First-principles data

With r²SCAN, we obtain for interstitial Cl at the C54-TiSi2(111)/Si(001) interface (sheet concentration of 1.12×10¹⁴ atoms/cm²) (remark: another sort of site lies lower; a lone dopant may differ; an idealized interface; this method failed its lab check) an E(interstitial in Si interior) − E(main interface site) of 2.83 eV, an energy difference, interfacial interstitial minus principal interface site of 0.00 eV, a relative energy of a dopant substituting for Si in the 2nd atomic layer of C54 TiSi2 (main interface site = 0) of -0.27 eV, an E(interstitial, bulk C54-TiSi2) − E(main interface site) of 4.91 eV and a site energy of the impurity at a bulk Si lattice site in C54-phase TiSi2 with respect to the main interface site of 1.60 eV.
With r²SCAN, we obtain for C-doped Sc3Si5(11-20)/Si(001) interface (C on Si site) (sheet concentration of 1.12×10¹⁴ atoms/cm²) (remark: another sort of site lies lower; an idealized interface; this method failed its lab check) an energy difference, interfacial interstitial minus principal interface site of -0.32 eV, an energy of an interstitial in bulk Sc3Si5 relative to the main interface site of -0.13 eV and an energy for Si-site substitution in the Sc3Si5 interior with respect to the main interfacial site of 0.93 eV.
With HSE06, we obtain for bismuth occupying the arsenic site at the boundary between the Al0.25Ga0.75As layer and the underlying GaAs(001) (sheet concentration of 1.56×10¹⁴ atoms/cm²) an energy for As-site substitution in the GaAs interior with respect to the main interfacial site of 0.00 eV, an energy with respect to the main interfacial site when substituting for arsenic in the fourth atomic layer of GaAs of 0.00 eV, an energy at the As site in the second atomic layer of GaAs relative to the main interface site of 0.00 eV and an energy for As-site substitution in the Al0.25Ga0.75As interior with respect to the main interfacial site of 0.08 eV.
Calculations on interstitial H at the C54-TiSi2(111)/Si(001) interface (sheet concentration of 1.12×10¹⁴ atoms/cm²) with HSE06 (remark: an idealized interface; the same calculation in r2SCAN failed its lab check) yield an E(interstitial in Si interior) − E(main interface site) of 2.07 eV, an energy difference, interfacial interstitial minus principal interface site of 0.00 eV and an E(interstitial, bulk C54-TiSi2) − E(main interface site) of 0.86 eV.